At the rVV10 level, TaNb5C3Te6 [Cm] shows a density of states within about 0.4 eV of the Fermi energy of 0.378 states/eV per atom, an arithmetic mean of the Voigt and Reuss shear moduli of 25.63 GPa, a VRH-averaged elastic modulus E of 66.93 GPa and a ν_VRH of 0.305. At the r2SCAN level, Ca3SSe2 [P-3m1] (at 1 GPa) shows a lowest zone-center optical phonon frequency (negative if imaginary) of 102.1 cm^-1, an orientation-averaged phonon thermal conductivity at 300 K of 9.947 W/(m K), a lattice thermal conductivity perpendicular to the c axis at 300 K of 10.37 W/(m K), a lattice thermal conductivity parallel to c (300 K) of 9.094 W/(m K) and a lattice thermal conductivity (κxx + κyy + κzz)/3 at 300 K with one isotope per element of 10.57 W/(m K). According to r2SCAN+U, Rb2WF7 [Pmn21] has a ΔE_hull of 0.0 meV per atom and a density ρ of 4.43 g/cm3. According to r2SCAN+rVV10, Cd(BF4)I [C2/m] has a calculated direct band gap of 3.60 eV and a bandgap calculated with spin–orbit coupling (SOC) of 3.32 eV. At the r2SCAN+rVV10 shifted to the HSE06 gap level, La3AgSnSe7 [P63] shows a n(0) of 2.80, an ε_inf of 7.81, a 589 nm refractive index of 3.09, a birefringence Δn at long wavelengths of 0.024, an optical birefringence at 589 nm of 0.011 and a direct absorption edge (α = 1 μm⁻¹) of 2.59 eV. According to r2SCAN+rVV10, CsRb2CeI8 [P2/m] has a per-atom electron population of the occupied I(5p) states of 5.3 and an iodine 5p band centre (filled states only, Fermi level at zero) of -1.95 eV. According to r2SCAN with HSE06 band edges, a substitutional Ce impurity at the Zr site (Ce_{Zr}) in ferroelectric orthorhombic ZrO2 (remark: further charges may be stable) has a zero-phonon line for hole capture in charge state -1 of 3.68 eV, a mean phonon energy ħω for hole capture at q = -1 of 74 meV and a PL band maximum ħω_max for radiative capture of a VBM hole in charge state -1 of 2.79 eV. According to r2SCAN+rVV10, Sn2NI [C2/c] has a calculated E_gap of 0.53 eV.